- Cl₆Hg₃PaTe₂ in P2₁/c, no. 14: r²SCAN+rVV10 abs(m_spin) on Pa (SOC) 0.85 μB, net spin moment with SOC 0.93 μB per formula unit
- Eu₃O₁₀Re₂ in C2/m, no. 12: r2SCAN abs(m_spin) on Eu (SOC) 6.18 μB, net spin moment with SOC 18.93 μB per formula unit
- LaPuRb₂Se₄ in P2/m, no. 10: r²SCAN+rVV10 abs(m_spin) on Pu (SOC) 4.66 μB, net spin moment with SOC 4.85 μB per formula unit
- CuS₅Sr₂U in Cmc2₁, no. 36: r2SCAN abs(m_spin) on U (SOC) 1.11 μB
- Cs2PaI2Br4 in C2/m: r²SCAN+rVV10 abs(m_spin) on Pa (SOC) 0.90 μB, net spin moment with SOC 0.94 μB per formula unit
- NiTe₅V in Cmcm, no. 63: r²SCAN+rVV10 abs(m_spin) on V (SOC) 0.95 μB
- CrSnSbO6 in P-31c: r²SCAN+U abs(m_spin) on Cr (SOC) 2.42 μB
- VFePt14 in P4/mmm: r2SCAN abs(m_spin) on V (SOC) 1.05 μB, abs(m_spin) on Fe (SOC) 3.54 μB, net spin moment with SOC 6.27 μB per formula unit
- Li2PuSnBr8 in P-1: r²SCAN+rVV10 abs(m_spin) on Pu (SOC) 3.85 μB
- F₅K₃NpO₂ in I4₁/a, no. 88: r²SCAN+U abs(m_spin) on Np (SOC) 0.72 μB, net spin moment with SOC 0.91 μB per formula unit
- CeCuSb₂ in P4/nmm, no. 129: r2SCAN abs(m_spin) on Ce (SOC) 0.92 μB
- Fe₂I₈LiRb in P3̄, no. 147: r²SCAN+U+rVV10 abs(m_spin) on Fe (SOC) 3.80 μB
- CsKUF6 in P312: r²SCAN+U abs(m_spin) on U (SOC) 1.57 μB, net spin moment with SOC 1.90 μB per formula unit
- Li2ScIrO6 in P21/c: r2SCAN abs(m_spin) on Ir (SOC) 0.57 μB
- BaEuSn in Pnma: r2SCAN abs(m_spin) on Eu (SOC) 6.92 μB
- SbSc₃ in Pmmn, no. 59: r2SCAN abs(m_spin) on Sc (SOC) 0.22 μB
- FeO₅PbPu in C2/c, no. 15: r²SCAN+U abs(m_spin) on Fe (SOC) 3.75 μB, abs(m_spin) on Pu (SOC) 2.58 μB
- GeNi₂Pt₃ in Cmmm, no. 65: r2SCAN abs(m_spin) on Pt (SOC) 0.14 μB
- Cu2NiTeO6 in I212121: r²SCAN+U abs(m_spin) on Cu (SOC) 0.71 μB, abs(m_spin) on Ni (SOC) 1.68 μB, net spin moment with SOC 1.00 μB per formula unit
- AuLa₂NNi in P4/mmm, no. 123: r2SCAN abs(m_spin) on Ni (SOC) 0.42 μB, net spin moment with SOC 0.71 μB per formula unit
- CsCuCm₂S₄ in Cmcm, no. 63: r²SCAN+rVV10 Cm-site μ_spin magnitude (incl. SO coupling) 6.47 μB
- K2LiUSe4 in P2/m: r²SCAN+rVV10 abs(m_spin) on U (SOC) 1.19 μB
- CuO₆Sr₂U in C2/m, no. 12: r2SCAN abs(m_spin) on Cu (SOC) 0.64 μB
- AmRbTe₄ in P4/nbm, no. 125: r²SCAN+rVV10 abs(m_spin) on Am (SOC) 6.13 μB, net spin moment with SOC 6.10 μB per formula unit
- PuRbSnTe₃ in P2₁/m, no. 11: r²SCAN+rVV10 abs(m_spin) on Pu (SOC) 4.78 μB, net spin moment with SOC 4.87 μB per formula unit
- Pd₆SnV in P4/mmm, no. 123: r2SCAN abs(m_spin) on V (SOC) 1.74 μB
- BiLa₂Mg in P4/mmm, no. 123: r²SCAN+rVV10 abs(m_spin) on La (SOC) 0.25 μB
- NpO₆U₂ in P3̄m1, no. 164: r²SCAN+U abs(m_spin) on U (SOC) 1.59 μB, abs(m_spin) on Np (SOC) 2.59 μB, net spin moment with SOC 6.65 μB per formula unit
- Pb2Cu(OH)4Cl2 in P4mm: r²SCAN+U+rVV10 abs(m_spin) on Cu (SOC) 0.72 μB
- Cs2Hg3CdF12 in R-3m: r2SCAN abs(m_spin) on Hg (SOC) 0.19 μB
- AgI₈Np₂ in C2/m, no. 12: r²SCAN+rVV10 abs(m_spin) on Np (SOC) 3.64 μB, net spin moment with SOC 6.83 μB per formula unit
- AlCrFeW in F4̄3m, no. 216: r2SCAN abs(m_spin) on W (SOC) 0.16 μB, net spin moment with SOC 1.08 μB per formula unit